Simulation summary

- YRhGe2 (yttrium rhodium germanide) (Immm): r2SCAN meta-GGA field gradient Vzz (Rh) -6.71 ×10²¹ V/m², field gradient's asymmetry (Rh) 0.78
- Ca-Mg-Ag compound CaMg9Ag3 (C2/m): r2SCAN meta-GGA field gradient Vzz (Ca) -0.56 ×10²¹ V/m², field gradient's asymmetry (Ca) 0.18, quadrupole coupling size (Ca) 0.549 MHz, highest NQR line (Ca) 0.117 MHz